- cubic GaAs (110) on top of double perovskite Ca₃WO₆ (001), lattice match 4: r²SCAN+rVV10 separation work 1.12 J/m², shortest film–substrate distance 1.89 Å, interface dipole Δ 2.15 eV
- ThMnCoSn₂ (112) surface [P4/nmm]: r²SCAN E_surf 1.04 J/m²